First-principles data

OFR2 predicts that zirconium monogermanide (ZrGe) in P63/mmc has a unit cell volume of 84.20 Å³ and a number of atoms in the cell of 4.
DFT (PBEsol) gives KLaSn2S6 in P4/mmm a conventional cell volume (10 atoms) of 244.8 Å³ and a volume per atom of 24.48 Å³.
rVV10 predicts that SnB2O3F2 in P31m has a conventional cell volume of 84.90 Å³ and a number of atoms in the cell of 8.
PET-OMat-S (machine-learned potential) predicts that ordered Ge0.125Si0.875 in Amm2 has a unit cell volume of 332.3 Å³ and a number of atoms in the cell of 16.
r2SCAN+rVV10 gives Mn3Pb2O8 in R-3m a cell volume V (hexagonal axes, 39 atoms) of 519.1 Å³ and a volume per atom of 13.31 Å³.
DFT (PBEsol) gives silver tantalate (AgTaO3) in R-3c a volume of the conventional unit cell (hexagonal axes, Z = 6) of 359.1 Å³.
DFT (r2SCAN) gives Sn2InCa2 in P4/mbm a cell volume (10 atoms) of 286.8 Å³.
DFT (PBEsol) gives AgLuSe2 in P212121 a unit cell volume (16 atoms) of 366.0 Å³.
DFT (PBE) gives simple cubic Ge in Pm-3m a volume of the unit cell (1 atom) of 20.06 Å³.
DFT (r2SCAN) gives In2YN3 in Pnma a unit cell volume (24 atoms) of 386.4 Å³.
DFT (PBEsol) gives AgGeNS in C2/c a conventional cell volume (32 atoms) of 624.1 Å³.
DFT (r2SCAN) predicts that Zr4ThSc2Li2N8 in P-3m1 has a unit cell volume (17 atoms) of 202.5 Å³.
MACE-MPA-0 (machine-learned potential) predicts that tricobalt nitride (Co3N) in P6322 has a conventional cell volume (8 atoms) of 75.36 Å³.
LDA+U predicts that CdHg3Zn3Te7 in R3m has a volume of the unit cell (hexagonal axes) of 1287 Å³ and a number of atoms in the cell of 42.
r2SCAN+rVV10 predicts that K3Na2LiSb2 in P63/mmc has a unit cell volume of 568.5 Å³ and a number of formula units Z of 2.
r2SCAN+rVV10 predicts that LiCl3·2H2O in P2/m has a volume of the conventional unit cell (10 atoms) of 146.3 Å³ and a volume per atom of 14.63 Å³.
DFT (PBEsol) predicts that Pt4RhNi3 in I4/mmm has a cell volume (Z = 2) of 212.1 Å³.
DFT-LDA gives Li2NaSeCl in I4mm a unit-cell volume of 204.8 Å³ and a number of atoms in the cell of 10.
DFT (PBEsol) gives Pt6ZnAl in P4/mmm a cell volume V (8 atoms) of 116.2 Å³ and a volume per atom of 14.53 Å³.
SevenNet-0 (machine-learned potential) gives Sr2Ta2O7 in C2/m a unit cell volume (22 atoms) of 402.7 Å³.
DFT (r2SCAN) gives Rh6WV in P-6m2 a unit cell volume of 109.9 Å³ and a number of formula units Z of 1.
DFT (PBE) gives Zn2Ca in Imma a cell volume V (Z = 4) of 255.8 Å³.
r2SCAN+U gives MnSr3O5 in P4/nmm a unit cell volume of 998.6 Å³, a number of atoms in the cell of 72 and a volume per atom of 13.87 Å³.
DFT (r2SCAN) predicts that CrWB in Pnma has a volume of the unit cell (Z = 4) of 128.0 Å³.
WC gives ordered TiIn0.5Al0.5 in P4/mmm a volume of the unit cell of 69.23 Å³, a number of atoms in the cell of 4 and a volume per atom of 17.31 Å³.
r2SCAN+SOC predicts that Mo4Cu3Pt in Cmm2 has a unit cell volume of 224.4 Å³ and a number of formula units Z of 2.
DFT (r2SCAN) gives Hg2GeSe4 in I-4 a conventional cell volume (Z = 2) of 380.9 Å³.
hybrid DFT (HSE06) predicts that Pb15RhS32 in P1 has a cell volume V (48 atoms) of 1146 Å³.
WC gives LaAu2Pb2 in I4/mmm a unit cell volume (10 atoms) of 262.2 Å³.
r2SCAN+SOC gives HfTe3Se in Ama2 a conventional cell volume (Z = 4) of 610.2 Å³ and a volume per atom of 30.51 Å³.
r2SCAN+rVV10 gives SnGeTe in P21/m a unit cell volume of 189.0 Å³, a number of atoms in the cell of 6 and a volume per atom of 31.49 Å³.
BEEF-vdW predicts that TiVN in P4/nmm has a cell volume of 67.05 Å³ and a number of atoms in the cell of 6.